Calculated properties

[MACE-MPA-0 (machine-learned potential)] VGe₂ [P6₂22, no. 180], (0001) in-plane biaxial strain of -1%: volume = 14.4 Å³ per atom
[r2SCAN] SrPd [Cmcm, no. 63]: superconducting temperature at other mu star (0.10) = 0.00 K, superconducting temperature at other mu star (0.16) = 0.00 K
[r2SCAN] SrFeGa₄ [Pmma, no. 51]: resistivity times mean free path along worst axis = 55.5 ×10⁻¹⁶ Ω m²
[r2SCAN with HSE06 band edges] K₃VO₃S [P2₁/m, no. 11], native oxygen interstitial (Oᵢ), under the most favorable growth conditions for the defect: formation energy with Fermi level at valence band top (charge +1) = 1.12 eV, formation energy with Fermi level at valence band top (charge 0) = 1.77 eV, formation energy with Fermi level at valence band top (charge -1) = 4.83 eV, formation energy with Fermi level at valence band top (charge -2) = 8.00 eV
[r2SCAN+rVV10] P6₃/mmc Ti₂AlC(0001)/F-43m ZnS(110) interface (remark: this method failed a lab check: work of separation): work of separation = 2.98 J/m²
[r2SCAN] ordered Mg₀.₅Hg₀.₅S [P3m1, no. 156], +0.75% uniaxial strain parallel to [1-100]: lowest optical phonon at the zone centre (negative if imaginary) = 21.43 cm⁻¹
[r2SCAN] MgRuRhSi [F-43m, no. 216]: density of states within about 0.2 eV of the Fermi level = 0.268 states/eV per atom, mean Fermi velocity = 8.475 10⁵ m/s, Drude plasma energy (mean over directions) = 6.290 eV, resistivity times mean free path, ρλ (mean over directions) = 10.88 10⁻¹⁶ Ω m²
[PBEsol] HfV2C2 [R-3m]: formation energy = -0.61 eV per atom
[r2SCAN] zinc-blende ZnSe [F-43m]: density = 5.27 g/cm³, energy above competing phases = -527 meV/atom, cohesive energy = 2.85 eV/atom [expt.: density = 5.27 g/cm³ (300 K), cohesive energy = 125 kcal/mol, or 2.71 eV per atom]
[SevenNet-l3i5 (machine-learned potential)] Cu₂NiSiS₄ [I-42m, no. 121] (remark: not the ground state): lowest optical phonon at the zone centre (negative if imaginary) = 72.97 cm⁻¹
[r2SCAN+rVV10] amorphous Ge5Se50Te45 (remark: a learned potential made the glass): density = 5.02 g/cm³
[r2SCAN+rVV10] C₁₃H₉ClOS [P2₁, no. 4]: bulk modulus = 12 GPa
[HSE06] NiCuTe [F-43m, no. 216], (001) in-plane biaxial strain of -3% (remark: doubtful: the k-mesh, or the interpolation on it, may be too coarse): lowest optical phonon at the zone centre (negative if imaginary) = 112.2 cm⁻¹
[r2SCAN] CsK₂TaO₄ [I-42m, no. 121]: energy above hull = 6 meV/atom, cohesive energy = 5.16 eV/atom, density = 4.39 g/cm³, formation energy with spin-orbit coupling = -2.443 eV/atom
[r2SCAN] CaPdCu4 [P-6m2]: net magnetic moment = 0.00 μB per atom
[r2SCAN+rVV10, against HSE06's band edges] BiMgTeI₃ [P3m1, no. 156], interstitial hydrogen (Hᵢ): defect's donor level, below the conduction-band bottom = 0.95 eV, defect's acceptor level, above the valence-band top = 1.23 eV, defect's deepest level, from the nearer band edge = 0.95 eV, formation energy of interstitial H⁺ at the valence-band top = 0.93 eV
[r2SCAN] Nb₆Ru₅Ir [Cm, no. 8]: plasma frequency = 3.56 eV, rms Fermi velocity = 4.00 ×10⁵ m/s, resistivity times mean free path = 17.8 ×10⁻¹⁶ Ω m², lowest plasma frequency = 2.80 eV, highest plasma frequency = 4.51 eV, resistivity times mean free path along best axis = 11.2 ×10⁻¹⁶ Ω m²
[r2SCAN] Gd₆Mg₂₃C [Fm-3m, no. 225]: states at the Fermi level per eV per atom of its element (Gd 5d) = 0.97, states at the Fermi level per eV per atom of its element (Gd 4f) = 0.029, states at the Fermi level per eV per atom of its element (C 2p) = 0.15
[r2SCAN] AgCu₃Se₃ [R-3, no. 148]: interband ε2 (0.5 eV) = 38, interband ε2 (0.75 eV) = 20, interband ε2 (1 eV) = 11, interband ε2 (1.25 eV) = 7.6, interband ε2 (1.5 eV) = 4.5, interband ε2 (2 eV) = 1.7
[r2SCAN+U] La₂MnGaO₆ [P2₁/c, no. 14]: electrons per atom (filled shells, Ga 4s) = 0.5, band centre from the valence band top (filled shells, Ga 4s) = -7.30 eV, electrons per atom (filled shells, Ga 4p) = 0.7, band centre from the valence band top (filled shells, Ga 4p) = -5.14 eV, electrons per atom (filled shells, O 2p) = 4.9, band centre from the valence band top (filled shells, O 2p) = -3.46 eV
[r2SCAN] LiZr4N5 [I4/m]: width of the clear window above the lowest plasmon = 0.08 eV, width of the hyperbolic range of photon energy = 0.01 eV, chroma C* = 37, lightness L* = 54, redness a* = 36, yellowness b* = 7
[r2SCAN] Th4N5 [R-3m]: surface energy of the lowest termination of the easiest face = 1.00 J/m², work function of the lowest termination of the easiest face = 3.20 eV
[PBEsol] Cd₃ZnS₂Te₂ [P3m1, no. 156], neutral cadmium vacancy defect (v_Cd) (site 3 of 3), 32-site supercell: theoretical widest gap near the Fermi level = 0.511 eV, theoretical gap between filled and empty levels = 0.000 eV
[r2SCAN] CuZnSe2 [P-4m2]: width of the clear window above the lowest plasmon = 0.00 eV, width of the hyperbolic range of photon energy = 0.20 eV, chroma C* = 23, lightness L* = 31, redness a* = 14, yellowness b* = -17
[r2SCAN] Zr2GaC [P63/mmc]: bulk modulus = 137 GPa
[r2SCAN+rVV10] C₅H₁₂Cl₂N₄OZn [P-1, no. 2]: electron density of states mass = 6.6 m_e, effective density of conduction states at 300 K = 4.2e+20 per cm³, distance to the next conduction band = 0.06 eV, hole mass = 9.5 m_e, hole density of states mass = 8.2 m_e, effective density of valence states at 300 K = 5.9e+20 per cm³
[r2SCAN] Ti₆MnGa₂ [P-62m, no. 189]: largest spin moment within a sphere = 2.14 μB
[r2SCAN] Y₅Ir₂In [I4/mcm, no. 140]: electrons outside the atoms per formula unit = 0.04
[r2SCAN+rVV10] HfZr₂Bi₃ [Cmcm, no. 63]: unscreened plasma energy of free electrons = 2.29 eV, least unscreened plasma energy over polarisations = 1.97 eV, lowest plasmon = 16.93 eV, sunlight absorbed by an opaque piece = 48 %, daylight through a 10 nm film = 22 %, width of hyperbolic range = 0.00 eV
[r2SCAN] MgZrPt [Pnma]: unscreened plasma energy of free electrons = 3.30 eV, least unscreened plasma energy over polarisations = 3.11 eV, lowest plasmon = 14.10 eV, sunlight absorbed by an opaque piece = 45 %, daylight through a 10 nm film = 33 %, width of hyperbolic range = 0.00 eV
[optB88-vdW] hexagonal InGaO₃: theoretical band gap = 1.21 eV [expt.: InGaO3 (β-Ga2O3 type, C2/m): band gap = 3.3 eV (approximate)]
[r2SCAN+rVV10] Al₂BiSb [Pna2₁, no. 33]: volume = 30.4 Å³ per atom